Calculated properties

crystal	symmetry	method	result
TaW4	I4/m	DFT (r2SCAN)	cell volume V 162.4 Å³; number of atoms in the cell 10; volume per atom 16.24 Å³
WIn2AsO8	Cmmm	MS1	cell volume V 287.9 Å³; number of formula units Z 2